Computed values

r2SCAN predicts that ScAg2In4 (P4/mmm) has a minimum over directions of the phonon-limited resistivity ρ at 300 K (r2SCAN, with SOC correction if any) of 16.04 micro-ohm cm.
r2SCAN predicts that Y4SiSe3 (R-3m, No. 166) (spin-orbit: if heavy) has a minimum over directions of the phonon-limited resistivity ρ at 300 K (r2SCAN, with SOC correction if any) of 36.86 micro-ohm cm, a resistivity along the most resistive direction divided by that along the least resistive (r²SCAN, any spin-orbit correction included) of 1.38, a phonon-limited resistivity at 77 K from the Ziman formula (r2SCAN, including any spin-orbit correction) of 7.65 micro-ohm cm, a relative increase in electron-phonon resistivity with temperature at 300 K in r²SCAN (spin-orbit correction included, if any) of 0.351 % per K, an electron transport relaxation time τtr at 300 K (Drude model, r2SCAN, incl. any SOC correction) of 8.2 fs and a plasma frequency (r2SCAN, with any SOC correction) of 3.83 eV.
r2SCAN predicts that Sc5GeS5 (C2/m, No. 12) has a minimum over directions of the phonon-limited resistivity ρ at 300 K (r2SCAN, with SOC correction if any) of 23.54 micro-ohm cm.